DFT results

crystal & symmetry & method & result \\
\hline
Ti$_3$RuPd$_4$ & P4/mmm, tetragonal & MACE-MPA-0 (machine-learned potential) & lowest optical phonon at the zone centre (negative if imaginary) 62.53 cm⁻¹ \\
silver zinc phosphate (AgZnPO$_4$) & I$\bar{4}$, tetragonal & DFT-r2SCAN & lowest optical phonon at the zone centre (negative if imaginary) 76.66 cm⁻¹; mean electronic relative permittivity 2.901; long-wavelength refractive index (mean over directions) 1.703; birefringence (extraordinary less ordinary index) -0.011 \\